* La3Te2S2 (C2/m): r2SCAN+rVV10 formation energy relative to the convex hull 97 meV atom⁻¹, atomisation energy per atom 5.52 eV/atom, electronic density of states at the Fermi level N(EF) 0.43 per eV per atom, bare electronic specific heat coefficient γ 7.07 mJ/(mol K²), mass per unit volume 5.07 g/cc, formation enthalpy with spin-orbit coupling -2.115 eV/atom
* Mg4PtCu (I422): r2SCAN formation energy relative to the convex hull 23 meV atom⁻¹, atomisation energy per atom 3.16 eV/atom, electronic density of states at the Fermi level N(EF) 0.36 per eV per atom, bare electronic specific heat coefficient γ 5.04 mJ/(mol K²), mass per unit volume 5.42 g/cc, formation enthalpy with spin-orbit coupling -0.418 eV/atom